Crystal	Space group	Method	Result
Ba₂Sr	No. 139	r²SCAN	energy above the convex hull 1 meV atom⁻¹; E_coh 1.97 eV atom⁻¹; total density of states (TDOS) at E_F 0.74 per eV per atom; Sommerfeld parameter γ from the bare DOS at E_F 5.28 mJ/(mol K²); ρ_calc 3.13 g/cm³
B₅Ir₁₁Zn₆	No. 25	r²SCAN	energy above the convex hull 0.0 meV atom⁻¹; E_coh 5.68 eV atom⁻¹; total density of states (TDOS) at E_F 0.25 per eV per atom; Sommerfeld parameter γ from the bare DOS at E_F 13.2 mJ/(mol K²); ρ_calc 15.57 g/cm³; spin-orbit-corrected formation energy per atom -0.293 eV atom⁻¹